- CoTi2Se4 (space group C2/m), temperature: 600: self-consistent phonons (a learned potential corrected by r2SCAN, on DFT's structure as the potential relaxed it when warm) lattice vibrational entropy at T = 600 K (SCPH, ML force field corrected to r2SCAN) 354.9 J/(mol K), dynamical stabilization temperature (SCPH, r2SCAN-corrected potential) 0.0 K, lattice anharmonicity σ at 600 K (SCPH with an r²SCAN-corrected force field, zero-point effects omitted) 0.35